r2SCAN run on tetragonal Ni12MnSb3 [P4/mmm] finished: distance to the convex hull = 28 meV per atom, atomisation energy per atom = 4.29 eV per atom, DOS at the Fermi level = 0.60 per eV per atom, bare Sommerfeld coefficient = 22.7 mJ/(mol K²), mass density = 9.53 g/cm^3, ΔHf (incl. SOC) = -0.115 eV per atom
r2SCAN run on tetragonal CuNi2Mg2 [P4/mbm] finished: distance to the convex hull = 97 meV per atom, atomisation energy per atom = 3.37 eV per atom, DOS at the Fermi level = 0.25 per eV per atom, bare Sommerfeld coefficient = 3.00 mJ/(mol K²), mass density = 5.35 g/cm^3
r2SCAN run on orthorhombic Sc4B3C4 [Cmmm] finished: distance to the convex hull = 24 meV per atom, atomisation energy per atom = 6.60 eV per atom, DOS at the Fermi level = 0.25 per eV per atom, bare Sommerfeld coefficient = 6.4 mJ/(mol K²), mass density = 3.48 g/cm^3
r2SCAN+rVV10 run on Au2SnBi [R3m] finished: distance to the convex hull = 73 meV per atom, atomisation energy per atom = 3.41 eV per atom, DOS at the Fermi level = 0.43 per eV per atom, bare Sommerfeld coefficient = 4.08 mJ/(mol K²), mass density = 12.32 g/cm^3, ΔHf (incl. SOC) = 0.029 eV per atom
r2SCAN run on triclinic Cu2Pd4Ni5 [P-1] finished: distance to the convex hull = 80 meV per atom, atomisation energy per atom = 4.28 eV per atom, DOS at the Fermi level = 0.86 per eV per atom, bare Sommerfeld coefficient = 22.3 mJ/(mol K²), mass density = 10.26 g/cm^3
r2SCAN run on monoclinic AlZnLa4 [C2/m] finished: distance to the convex hull = 32 meV per atom, atomisation energy per atom = 3.72 eV per atom, DOS at the Fermi level = 0.75 per eV per atom, bare Sommerfeld coefficient = 10.62 mJ/(mol K²), mass density = 5.82 g/cm^3
r2SCAN+rVV10 run on Y5Te4S [I4/mmm] finished: distance to the convex hull = 66 meV per atom, atomisation energy per atom = 5.15 eV per atom, DOS at the Fermi level = 0.40 per eV per atom, bare Sommerfeld coefficient = 9.4 mJ/(mol K²), mass density = 5.97 g/cm^3, ΔHf (incl. SOC) = -1.667 eV per atom
r2SCAN run on tetragonal InPd14Zr [P4/mmm] finished: distance to the convex hull = 30 meV per atom, atomisation energy per atom = 4.44 eV per atom, DOS at the Fermi level = 0.85 per eV per atom, bare Sommerfeld coefficient = 32.0 mJ/(mol K²), mass density = 11.37 g/cm^3
r2SCAN run on tetragonal BiGa2Pd9 [P4/mmm] finished: distance to the convex hull = 32 meV per atom, atomisation energy per atom = 4.13 eV per atom, DOS at the Fermi level = 0.68 per eV per atom, bare Sommerfeld coefficient = 19.2 mJ/(mol K²), mass density = 11.67 g/cm^3, ΔHf (incl. SOC) = -0.370 eV per atom
r2SCAN run on Mg14ZnIn [P4/mmm] finished: distance to the convex hull = 29 meV per atom, atomisation energy per atom = 1.75 eV per atom, DOS at the Fermi level = 0.39 per eV per atom, bare Sommerfeld coefficient = 14.9 mJ/(mol K²), mass density = 2.47 g/cm^3
r2SCAN+U run on trigonal NiBiTeO6 [P-31c] finished: distance to the convex hull = 8 meV per atom, DOS at the Fermi level = 0.22 per eV per atom, bare Sommerfeld coefficient = 4.59 mJ/(mol K²), mass density = 7.24 g/cm^3, ΔHf (incl. SOC) = -1.159 eV per atom
r2SCAN run on tetragonal Co4Fe2Ge2C [I4/mmm] finished: distance to the convex hull = 216 meV per atom, atomisation energy per atom = 4.81 eV per atom, DOS at the Fermi level = 0.23 per eV per atom, bare Sommerfeld coefficient = 4.77 mJ/(mol K²), mass density = 8.43 g/cm^3